Bi4SeSTe4 (space group Pm) by PET-OMAD-S+D3(BJ) (machine-learned potential) => cell volume (10 atoms) 295.1 Å³
Fe<sub>2</sub>Ni<sub>9</sub>Pt (space group P4/mmm, tetragonal) by PBEsol => cell volume V (Z = 1) 131.4 Å³
SbScTh (space group I4/mmm, tetragonal) by r²SCAN+rVV10 => unit-cell volume 326.0 Å³, number of formula units Z 4, volume per atom 27.17 Å³
CdGdIn<sub>2</sub> (space group Cmcm, orthorhombic) by r2SCAN => unit cell volume (16 atoms) 390.9 Å³, volume per atom 24.43 Å³
Ca<sub>4</sub>O<sub>6</sub>Pt (space group R-3c, rhombohedral) by r2SCAN => cell volume V (hexagonal axes) 842.8 Å³, number of atoms in the cell 66, volume per atom 12.77 Å³
AlPtSc (space group P-62m, hexagonal) by PET-MAD-S 1.6 (machine-learned potential) => unit cell volume 157.6 Å³, number of atoms in the cell 9, volume per atom 17.51 Å³
InMg<sub>3</sub>Sn<sub>2</sub> (space group Cmmm, orthorhombic) by r2SCAN => cell volume V (Z = 2) 278.0 Å³, volume per atom 23.17 Å³
Cd3HgS4 (space group P-43m) by r2SCAN => unit cell volume 204.3 Å³, number of formula units Z 1
Mo<sub>3</sub>STe<sub>3</sub> (space group R-3, rhombohedral) by rev-vdW-DF2 => volume of the unit cell (hexagonal axes) 1004 Å³, number of formula units Z 6
Cu<sub>3</sub>GaZr<sub>2</sub> (space group R-3m, rhombohedral) by PBEsol => cell volume V (hexagonal axes, 18 atoms) 271.7 Å³
ZrWCB (space group R3m) by PBE => unit cell volume (hexagonal axes) 144.8 Å³, number of formula units Z 3
Cs2CrTe2 (space group Ibam) by PBE => cell volume V (20 atoms) 897.4 Å³
AsGa<sub>2</sub>P<sub>2</sub>Sb (space group Imm2, orthorhombic) by PET-OMAD-S (machine-learned potential) => unit cell volume 266.7 Å³, number of formula units Z 2, volume per atom 22.23 Å³
AsNa<sub>6</sub>O<sub>8</sub>P (space group P23, cubic) by PET-OMat-S (machine-learned potential) => unit cell volume (Z = 1) 223.4 Å³, volume per atom 13.96 Å³
Mg<sub>3</sub>O<sub>4</sub>Sr (space group Pm-3m, cubic) by HSE06 => unit cell volume (Z = 1) 94.69 Å³
HfTa2ZrSi4 (space group Pmm2) by LDA => volume of the conventional unit cell 130.6 Å³, number of formula units Z 1